Computed values

Formula  Symmetry  Theory  Result
MgGaBr3  Pnma, orthorhombic  r²SCAN+rVV10  Bader volume averaged over Mg sites 5.9 Å³; Bader volume averaged over Ga sites 25.1 Å³; Bader volume averaged over Br sites 35.2 Å³
CrMnPt14  P4/mmm, tetragonal  r2SCAN  Bader volume averaged over Cr sites 9.3 Å³; Bader volume averaged over Mn sites 9.4 Å³; Bader volume averaged over Pt sites 15.9 Å³
Li3HF2  P3m1, trigonal  r2SCAN  Bader volume averaged over Li sites 3.2 Å³; Bader volume averaged over H sites 16.1 Å³; Bader volume averaged over F sites 17.0 Å³
ordered SrIn0.5Ga1.5  Fmmm, orthorhombic  r2SCAN  Bader volume averaged over Sr sites 21.5 Å³; Bader volume averaged over In sites 34.6 Å³; Bader volume averaged over Ga sites 29.1 Å³
ordered W0.25Mo0.75Cr  Pmmm, orthorhombic  r2SCAN  Bader volume averaged over W sites 17.1 Å³; Bader volume averaged over Mo sites 15.8 Å³; Bader volume averaged over Cr sites 11.2 Å³
hexagonal ZnIn2S4  P-3m1  r²SCAN+rVV10  Bader volume averaged over Zn sites 12.6 Å³; Bader volume averaged over In sites 17.2 Å³; Bader volume averaged over S sites 28.7 Å³
HfTiMnRu  F-43m, cubic  r2SCAN  Bader volume averaged over Hf sites 13.3 Å³; Bader volume averaged over Ti sites 10.0 Å³; Bader volume averaged over Mn sites 15.8 Å³; Bader volume averaged over Ru sites 21.9 Å³
SrNiO3 (strontium nickelate)  P63mc, hexagonal  r²SCAN+U  Bader volume averaged over Sr sites 16.4 Å³; Bader volume averaged over Ni sites 6.5 Å³; Bader volume averaged over O sites 12.3 Å³
BaYAg10  Pmmm  r2SCAN  Bader volume averaged over Ba sites 27.0 Å³; Bader volume averaged over Y sites 18.6 Å³; Bader volume averaged over Ag sites 21.2 Å³
La2Ni4CuP3  P-4m2, tetragonal  r2SCAN  Bader volume averaged over La sites 19.2 Å³; Bader volume averaged over Ni sites 12.5 Å³; Bader volume averaged over Cu sites 12.8 Å³; Bader volume averaged over P sites 17.5 Å³
V3C  Cmcm, orthorhombic  r2SCAN  Bader volume averaged over V sites 10.7 Å³; Bader volume averaged over C sites 10.7 Å³
Hf5Ir2In4  Pbam  r2SCAN  Bader volume averaged over Hf sites 15.9 Å³; Bader volume averaged over Ir sites 24.6 Å³; Bader volume averaged over In sites 23.5 Å³